With r2SCAN, we obtain for GaCrSiO₅ in P1̄, #2 a ΔE_f of -2.52 eV/atom.
Calculations on magnesium tetraborate in Cmcm, #63 with r2SCAN yield a principal component of the electric field gradient at the magnesium site of 1.08 ×10²¹ V/m², a Mg quadrupolar asymmetry parameter η_Q of 0.34, a magnitude of the Mg quadrupole coupling constant of 5.21 MHz and a highest zero-field quadrupole resonance frequency of the Mg nuclei of 1.53 MHz.
With r²SCAN+rVV10, we obtain for niobium triselenide in Cmcm, #63 a principal component of the electric field gradient at the niobium site of 5.88 ×10²¹ V/m², a Nb quadrupolar asymmetry parameter η_Q of 0.19, a magnitude of the Nb quadrupole coupling constant of 45.5 MHz and a highest zero-field quadrupole resonance frequency of the Nb nuclei of 7.56 MHz.
Calculations on the (101̄) surface plane of niobium(IV) oxide in P2₁/c, #14 (O termination above O and Nb) with r2SCAN yield an out-of-plane displacement of outer oxygen atoms (positive away from the slab centre) of -0.03 Å.